Calculations on La2In3N5 (space group Cm) with r²SCAN yield a cell volume V of 348.8 Å³, a number of formula units Z of 2 and a volume per atom of 17.44 Å³.
With r²SCAN, we obtain for K2RhTl (space group Fm-3m) a cell volume V of 483.4 Å³ and a number of formula units Z of 4.
Calculations on manganese ferrite (space group R3m) with r²SCAN yield a cell volume V (hexagonal axes, Z = 6) of 450.7 Å³ and a volume per atom of 10.73 Å³.
Calculations on AcInPuO6 (space group P-31c) with r²SCAN yield a cell volume V of 289.3 Å³, a number of atoms in the cell of 18 and a volume per atom of 16.07 Å³.
Calculations on Ba2CoTaO6 (space group C2/m) with r2SCAN+U yield a cell volume V of 550.8 Å³, a number of formula units Z of 4 and a volume per atom of 13.77 Å³.
With SCAN, we obtain for chalcopyrite Ga2PAs (space group I-42d) a cell volume V of 345.9 Å³ and a number of formula units Z of 4.
Calculations on AlBiO2 (space group C2/m) with r²SCAN yield a cell volume V of 109.2 Å³, a number of atoms in the cell of 8 and a volume per atom of 13.65 Å³.
With r2SCAN+U, we obtain for ordered Sr0.25Ca0.75VO3 (space group Pm) a cell volume V of 219.4 Å³, a number of atoms in the cell of 20 and a volume per atom of 10.97 Å³.
With GGA-PBEsol, we obtain for ordered Cd0.5Zn0.5S (space group I-42d) a cell volume V (16 atoms) of 348.5 Å³.
With r²SCAN, we obtain for CoNi7 (space group P2_1/m) a cell volume V of 509.3 Å³ and a number of formula units Z of 6.
Calculations on Hf3Br2Cl4 (space group P3m1) with HSE06+D3 yield a cell volume V of 201.7 Å³ and a number of formula units Z of 1.
With CHGNet 0.3.0 (machine-learned potential), we obtain for KLaCrO3 (space group C2) a cell volume V (Z = 2) of 186.7 Å³.